First-principles data

compound	symmetry	case	method	remark	conduction band minimum below the vacuum level [eV]
Pb2Ti3O8	C2/m	(110)-oriented surface, top layer O, then O and Pb, from the bulk band edges	HSE06	-	2.7
zinc-blende ZnPo	-	(110)-oriented surface, 15.5 Å film	optB86b-vdW	-	4.4
PbZnSeTe	-	sheet	HSE06+D3	doubtful	4.2
Ca5Sb2As2	Cmce	(001)-oriented surface, top layer 2 Ca, then Sb, from the bulk band edges	HSE06	-	2.4
Mn2InCr3Se8	R-3m	(0001) surface, ending in half a plane of In over Mn, from the bulk band edges	HSE06	-	4.7
calcium aluminum silicon nitride	P21	(100)-oriented surface, top layer AlN, then Ca, from the bulk band edges	r2SCAN	-	0.0
C7H3NO4Pb	P21/c	(011)-oriented surface, top layer H (out of C2O2H3), then H (out of ONH), C, half a plane of C, PbO, ON (out of ONH), Pb, C2O2H2 (out of C2O2H3) and OH, from the bulk band edges	r2SCAN+rVV10	-	3.1
zinc diazide	P21/c	(011)-oriented surface, top layer N (out of 3 N), then N, N, 2 N (out of 3 N) and N, from the bulk band edges	HSE06	-	3.0